Calculated properties

crystal & symmetry & functional & result & experiment \\
\hline
zinc metasilicate & R-3c & PBEsol & density 4.431 g/cm³; mean distance to the nearest neighbour 1.696 Å; lattice constant a 5.028 Å; lattice constant c 14.53 Å; mean distance from the Si site to its 3 nearest neighbours 1.595 Å & ZnSiO3 (amorphous): density = 3.86 g/cm³ (glass) \\
PbNbS2 & P-6m2 & r²SCAN & density 6.85 g/cm³; energy above competing phases -20 meV/atom; cohesive energy 4.84 eV/atom; states at Fermi level 0.32 per eV per atom & - \\
SnSiP & P-3m1 & optB86b-vdW & density 4.39 g/cm³; energy above competing phases 41 meV/atom; states at Fermi level 0.25 per eV per atom & - \\
FeAlF6 & Fm-3m & r²SCAN & density 3.15 g/cm³; energy above competing phases 32 meV/atom; cohesive energy 4.91 eV/atom & - \\
Na2Cu2SeS & P-6m2 & r²SCAN & density 4.18 g/cm³; energy above competing phases 37 meV/atom; cohesive energy 3.32 eV/atom & - \\
Na2AuH3 & Immm & r²SCAN & density 4.97 g/cm³; energy above competing phases 100 meV/atom; cohesive energy 2.25 eV/atom; states at Fermi level 0.15 per eV per atom & - \\
magnesium niobate & R3 & r²SCAN & density 4.61 g/cm³; energy above competing phases 76 meV/atom; cohesive energy 6.43 eV/atom & MgNb2O6 (magnocolumbite, Pbcn): density = 4.99 g/cm³ \\
K2CuPdCl6 & P21 & r2SCAN+rVV10 & density 3.15 g/cm³; energy above competing phases 15 meV/atom; cohesive energy 3.22 eV/atom & - \\
LiRe2O6 & Immm & r²SCAN & density 7.78 g/cm³; cohesive energy 5.57 eV/atom; states at Fermi level 0.292 per eV per atom & - \\
stannite copper manganese tin sulfide & I-42m & r²SCAN & density 4.38 g/cm³; energy above competing phases 8 meV/atom; cohesive energy 3.86 eV/atom & density = 4.32 g/cm³ (tetragonal, X-ray density) \\
MgNiCrO4 & Imma & r²SCAN & density 4.66 g/cm³; cohesive energy 5.16 eV/atom; states at Fermi level 0.45 per eV per atom & - \\
MnTe & Cm & r²SCAN & density 5.38 g/cm³; cohesive energy 3.25 eV/atom & MnTe (P63/mmc): cohesive energy = 3.03 eV per atom (heats of formation); MnTe (hexagonal, P63/mmc): density = 6 g/cm³ (298 K) \\